Calculated properties

Gd$_2$Pd$_2$O$_5$ (P4$_2$/m), at 300 K by DFT-r2SCAN -> heat-carrier mean free path (median) 59 nm, median speed of heat-carrying phonons 3.0 km s⁻¹, median relaxation time of heat-carrying phonons 18 ps
CaKO8Ru2 (No. 164) by DFT-HSE06 -> theoretical E$_g$ (one spin channel) 3.99 eV
Th$_2$Pd$_2$In (P4/mbm) by DFT-r2SCAN -> elastic shear modulus 34.0 GPa, modulus of elasticity 92.2 GPa, Poisson's ratio ν 0.36, mass density 10.9 g/cm^3, hydrostatic bulk modulus 107 GPa, universal anisotropy index A^U 0.23
SrCa$_3$Hf$_4$O$_{12}$ (Pm) by r2SCAN with the gap of HSE06, with independent particles -> maximum principal long-wavelength index of refraction 1.96, effective single-oscillator energy 10.4 eV